First-principles data

compound & space group & system & functional & remark & E$_{form}$ of the lowest-energy stoichiometric antisite pair [eV] \\
\hline
YCuSb & P63/mmc & elements: metals & DFT-r2SCAN & another defect is cheaper & 3.24 \\
MgCu2-type SrAl2 & Fd-3m & elements: metals & DFT-r2SCAN & - & 2.88 \\